Computed values

CaLa2Se3 [P-3m1] by MS0 → conventional cell volume 166.9 Å³, number of formula units Z 1
V3Zn6Al2Ga [C2/m] by BEEF-vdW → conventional cell volume 343.2 Å³, number of atoms in the cell 24, volume per atom 14.30 Å³
ordered Ga0.5Al0.5N [P3m1] by DFT (LDA) → conventional cell volume 43.60 Å³, number of atoms in the cell 4
SrCo2GaN [Cmcm] by DFT (r2SCAN) → conventional cell volume (Z = 4) 298.6 Å³
PdCl4 [I41md] by HSE03 → conventional cell volume (Z = 4) 477.6 Å³
BaPt2Cu3 [P6/mmm] by DFT (PBEsol) → conventional cell volume 104.0 Å³, number of atoms in the cell 6
chromatite (CaCrO4) by DFT (PBEsol) → conventional cell volume 324.8 Å³, number of atoms in the cell 24
TiV2Mn [Fm-3m] by HISS → conventional cell volume (16 atoms) 203.3 Å³
Sr3Pb3N2Bi2 [P-3m1] by DFT (PBEsol) → conventional cell volume 539.0 Å³, number of formula units Z 2
MgCd2Zn3S6 [P3m1] by DFT (PBEsol) → conventional cell volume (Z = 1) 258.4 Å³
Sr3ZnSn3 [C2/m] by DFT (r2SCAN) → conventional cell volume 874.2 Å³, number of formula units Z 4, volume per atom 31.22 Å³
CaCu2SiSe3Te [Cm] by DFT (PBEsol) → conventional cell volume 372.9 Å³, number of formula units Z 2
Ta4Ni9Cu3 [Pmm2] by DFT (PBEsol) → conventional cell volume 193.9 Å³, number of atoms in the cell 16
Sr2WO5 [Pnma] by DFT (PBEsol) → conventional cell volume (Z = 4) 432.1 Å³
ZrPd [Pmma] by DFT (r2SCAN) → conventional cell volume (4 atoms) 73.24 Å³, volume per atom 18.31 Å³
MgCd2WO6 [R3] by MACE-MPA-0+D3(BJ) (machine-learned potential) → conventional cell volume (hexagonal axes) 357.9 Å³, number of atoms in the cell 30